B5N4P (Imm2); HSE06; calculated bandgap 1.23 eV
Na4Rh3VS8 (R-3m); r2SCAN; calculated bandgap 0.59 eV